First-principles data

aluminum boride (AlB2) (P6/mmm, hexagonal), isolated Ga impurity | DFT-r2SCAN (remark: it replaces Al) | heat of solution at saturation: 1.56 eV | change of volume: 2.6 Å³ per solute atom
ZrSiSe (P4/nmm, tetragonal), isolated P impurity | DFT-r2SCAN (remark: it replaces Si) | heat of solution at saturation: 0.28 eV | change of volume: -0.6 Å³ per solute atom
ordered Zr0.5Ti0.5N (P4/mmm, tetragonal), dilute nitrogen-site boron | DFT-r2SCAN | heat of solution at saturation: 0.43 eV | change of volume: 3.7 Å³ per solute atom
V2GaC (P63/mmc), dilute Al solute | DFT-r2SCAN (remark: it replaces Ga) | heat of solution at saturation: 0.04 eV | change of volume: -0.2 Å³ per solute atom